Simulation summary

Within r2SCAN meta-GGA, BaAu6Ga2Ge2 in P-1 is found to have a unit-cell volume (11 atoms) of 259.9 Å³ and a volume per atom of 23.63 Å³.
BaSrLaHfO₆ in Cm was studied in HSE06 hybrid DFT, where its volume of the unit cell equals 323.3 Å³, its number of formula units Z equals 2 and its volume per atom equals 16.17 Å³.
Within DFT-LDA, Nb₃Ru in P4/mmm is found to have a conventional cell volume (4 atoms) of 64.60 Å³.
Within DFT (PBE), W₃MoO₁₂ in R3̄ is found to have a volume of the conventional unit cell (hexagonal axes) of 674.3 Å³, a number of formula units Z of 3 and a volume per atom of 14.05 Å³.